Calculated properties

Task: estimate the SevenNet-l3i5+D3(BJ) (machine-learned potential) result for HfZrTi₂O₈ in P1̄, no. 2.
Answer: conventional cell volume 139.6 Å³ and number of formula units Z 1

Q: What does r²SCAN+rVV10 give for LiCeYS4 in Imma?
A: The conventional cell volume is 705.6 Å³ and the number of formula units Z is 4.

Q: What does r²SCAN+rVV10 give for Pb₃GeSe₄ in Pm, no. 6?
A: The conventional cell volume is 239.1 Å³ and the number of atoms in the cell is 8.

Task: estimate the r2SCAN result for MgNiFe₂Te₄ in I4̄2m, no. 121.
Answer: conventional cell volume (Z = 2) 442.4 Å³ and volume per atom 27.65 Å³

Q: What does HSE06 give for InPO₄ (indium phosphate) in F4̄3m, no. 216?
A: The conventional cell volume (Z = 4) is 533.9 Å³.

Q: What does HSE06+D3 give for PbS2 in P-3m1?
A: The conventional cell volume is 68.49 Å³ and the number of formula units Z is 1.

Task: estimate the r2SCAN result for Ba₂Ag₂O₅ in P4₂/m, no. 84.
Answer: conventional cell volume (Z = 2) 308.2 Å³

Q: What does r2SCAN give for Li₃Sr₂MnN₄ in C2/c, no. 15?
A: The conventional cell volume is 493.2 Å³, the number of formula units Z is 4 and the volume per atom is 12.33 Å³.

Task: estimate the MS0 result for Ba₂MgMoO₆ in Fm3̄m, no. 225.
Answer: conventional cell volume 532.3 Å³ and number of formula units Z 4

Task: estimate the HSEsol result for Co₂Zn₂Ge in P3̄m1, no. 164.
Answer: conventional cell volume (Z = 1) 64.44 Å³

Task: estimate the r2SCAN result for CaGa₂Se₂Te₂ in Cccm, no. 66.
Answer: conventional cell volume 808.7 Å³, number of formula units Z 4 and volume per atom 28.88 Å³

Q: What does OFR2 give for HgSnBiSb in I212121?
A: The conventional cell volume (Z = 4) is 571.3 Å³.

Task: estimate the PBE result for K₂SnF₆ (potassium hexafluorostannate) in P4₂/mnm, no. 136.
Answer: conventional cell volume 361.6 Å³ and number of formula units Z 2

Q: What does optB88-vdW give for CdZnH₂F₂ in Cmmm, no. 65?
A: The conventional cell volume is 146.0 Å³ and the number of atoms in the cell is 12.

Q: What does r2SCAN give for Co2FeGa in Fm-3m?
A: The conventional cell volume is 182.4 Å³ and the number of atoms in the cell is 16.

Task: estimate the r²SCAN+rVV10 result for CdSb₄Te₇ in P3̄m1, no. 164.
Answer: conventional cell volume 383.2 Å³, number of atoms in the cell 12 and volume per atom 31.93 Å³

Task: estimate the PET-OMat-S (machine-learned potential) result for Ga6PAs3Sb2 in P3m1.
Answer: conventional cell volume (12 atoms) 304.4 Å³

Task: estimate the r²SCAN+D3(BJ) result for Zr2TiS2Se4 in P3m1.
Answer: conventional cell volume (Z = 1) 210.6 Å³

Q: What does r2SCAN give for argyrodite Ag₇PSe₆?
A: The conventional cell volume is 1271 Å³ and the number of formula units Z is 4.

Q: What does PBEsol+U give for Ba₂SrHf₂TiO₉ in Cmmm, no. 65?
A: The conventional cell volume (Z = 2) is 408.2 Å³.

Q: What does PET-MAD-S 1.6 (machine-learned potential) give for Sr₂IrPtGa₄ in Amm2, no. 38?
A: The conventional cell volume is 347.1 Å³ and the number of formula units Z is 2.

Q: What does r2SCAN give for HfCuAg₂ in Cmcm, no. 63?
A: The conventional cell volume (Z = 4) is 270.4 Å³.

Task: estimate the MACE-MPA-0 (machine-learned potential) result for Zr4C2PSe in P-6m2.
Answer: conventional cell volume 128.9 Å³ and number of atoms in the cell 8

Q: What does r2SCAN give for Ca₃ZnO₄ in R3̄c, no. 167?
A: The conventional cell volume (hexagonal axes) is 632.2 Å³ and the number of atoms in the cell is 48.

Q: What does r²SCAN+rVV10 give for NaHoHf₂O₆ in Imm2, no. 44?
A: The conventional cell volume is 251.8 Å³ and the number of atoms in the cell is 20.

Q: What does r²SCAN+rVV10 give for Li₂CuN in P6₃/mmc, no. 194?
A: The conventional cell volume is 84.56 Å³ and the number of atoms in the cell is 8.

Task: estimate the r²SCAN+rVV10 result for MgSO₄·5H₂O in P1̄, no. 2.
Answer: conventional cell volume (Z = 2) 349.9 Å³ and volume per atom 8.330 Å³

Q: What does PBEsol give for AgCuAl2 in Fm-3m?
A: The conventional cell volume (Z = 4) is 233.7 Å³.

Q: What does r2SCAN give for Sc₂SnO₅ in Cmc2₁, no. 36?
A: The conventional cell volume (Z = 4) is 426.6 Å³.

Q: What does r²SCAN+D4 give for HgIBr (mercury(II) bromide iodide) in Pnma, no. 62?
A: The conventional cell volume (12 atoms) is 444.8 Å³ and the volume per atom is 37.07 Å³.

Q: What does r2SCAN give for Cu2Mg11S12 in P-3m1?
A: The conventional cell volume is 431.8 Å³ and the number of formula units Z is 1.

Q: What does r2SCAN give for AuCuAg₂ in P4/mmm, no. 123?
A: The conventional cell volume is 63.79 Å³, the number of formula units Z is 1 and the volume per atom is 15.95 Å³.